DFT results

- amorphous AlN, As on Al's site: hybrid DFT (HSE06) (remark: this method missed its lab check in oxides; a learned potential made the glass; only 3 of 6 sites gave a value) standard deviation of the site distribution of vertical levels for the 0 to +1 transition, referenced to the valence band top 0.50 eV
- amorphous tungsten-oxygen (25 at.% W and 75 at.% O), Nb substitutional on W: hybrid DFT (HSE06) (remark: this method missed its lab check; a learned potential made the glass) standard deviation of the site distribution of vertical levels for the 0 to -1 transition, referenced to the valence band top 0.29 eV
- amorphous zirconium-oxygen (33.3 at.% Zr and 66.7 at.% O), Ga substitutional on Zr: hybrid DFT (HSE06) (remark: this method missed its lab check; a learned potential made the glass; only 2 of 6 sites gave a value) standard deviation of the site distribution of vertical levels for the -2 to -3 transition, referenced to the valence band top 0.30 eV
- amorphous yttrium-oxygen (40 at.% Y and 60 at.% O), C substitutional on O: hybrid DFT (HSE06) (remark: this method missed its lab check; a learned potential made the glass) standard deviation of the site distribution of vertical levels for the -2 to -1 transition, referenced to the valence band top 0.22 eV